## Fe6Ga2C (P4/mmm)
DFT-r2SCAN results
cell volume (Z = 1): 104.6 Å³

## CaGa<sub>10</sub>O<sub>16</sub> (R3m, #160)
DFT-r2SCAN results
cell volume (hexagonal axes): 876.4 Å³
number of formula units Z: 3
volume per atom: 10.82 Å³

## Sc<sub>2</sub>AgSn (F-43m, #216)
DFT-PBE results
cell volume: 350.5 Å³
number of atoms in the cell: 16
volume per atom: 21.91 Å³

## Hg<sub>2</sub>S (Pn-3m, #224)
DFT-PBE results
cell volume: 234.9 Å³
number of atoms in the cell: 6

## In<sub>2</sub>GaN<sub>3</sub> (Cmc2<sub>1</sub>, #36)
DFT-PBE results
cell volume (Z = 4): 347.6 Å³

## Re<sub>7</sub>B<sub>3</sub> (P6<sub>3</sub>mc, #186)
DFT-PBE results
cell volume (Z = 2): 242.0 Å³
volume per atom: 12.10 Å³

## Mo<sub>3</sub>RhPt<sub>2</sub> (P4/mmm, #123)
DFT-PBEsol results
cell volume: 88.09 Å³
number of formula units Z: 1

## antifluorite rubidium oxide
DFT (LDA) results
cell volume (12 atoms): 279.0 Å³
volume per atom: 23.25 Å³

## LiMgMnIn12Al2As16 (Fmm2)
r²SCAN+rVV10 results
cell volume (132 atoms): 3477 Å³

## Ag<sub>13</sub>In<sub>2</sub> (P-1, #2)
DFT-r2SCAN results
cell volume (15 atoms): 268.1 Å³
volume per atom: 17.87 Å³

## Au<sub>4</sub>Ag<sub>5</sub> (I4/mmm, #139)
DFT-r2SCAN results
cell volume: 313.4 Å³
number of formula units Z: 2
volume per atom: 17.41 Å³

## NiCu3Al (I4mm)
EAM (force field) results
remark: doubtful: it relaxed to a cell whose proportions differ from the given one's by over 8%
cell volume (10 atoms): 129.2 Å³

## CoNi5 (P4/mmm)
DFT-PBEsol results
cell volume (Z = 1): 62.28 Å³

## Sc2Ni4SiGeC2 (Amm2)
DFT-HSE06 results
cell volume (20 atoms): 247.8 Å³

## SrCeBr6 (C2/c)
r²SCAN+rVV10 results
cell volume: 1202 Å³
number of formula units Z: 4

## Cs<sub>3</sub>KH<sub>4</sub>S<sub>4</sub> (R3m, #160)
DFT-r2SCAN results
cell volume (hexagonal axes): 1065 Å³
number of formula units Z: 3

## nickel oxyhydroxide (C2/c, #15)
r²SCAN+U results
cell volume: 279.7 Å³
number of atoms in the cell: 32
volume per atom: 8.740 Å³

## CdZn4S5 (R3m)
DFT-PBEsol results
cell volume (hexagonal axes): 606.9 Å³
number of formula units Z: 3
volume per atom: 20.23 Å³

## K4MnAs2S8 (P2/c)
r²SCAN+rVV10 results
cell volume (Z = 4): 1570 Å³

## Hf<sub>3</sub>SiO<sub>8</sub> (I-42m, #121)
DFT-HSE06 results
cell volume (24 atoms): 253.1 Å³

## Ba<sub>2</sub>CaS<sub>3</sub> (Immm, #71)
PET-MAD-S 1.6+D3(BJ) (machine-learned potential) results
cell volume: 351.4 Å³
number of atoms in the cell: 12
volume per atom: 29.29 Å³

## Sr<sub>3</sub>Ni<sub>6</sub>Si<sub>2</sub>P<sub>4</sub> (Immm, #71)
DFT-r2SCAN results
cell volume (30 atoms): 497.7 Å³

## C14H10Br4FeS9 (P-1)
r²SCAN+D3(BJ) results
cell volume: 1204 Å³
number of atoms in the cell: 76

## MoRuP<sub>2</sub> (P6<sub>3</sub>/mmc, #194)
DFT-r2SCAN results
cell volume (8 atoms): 114.1 Å³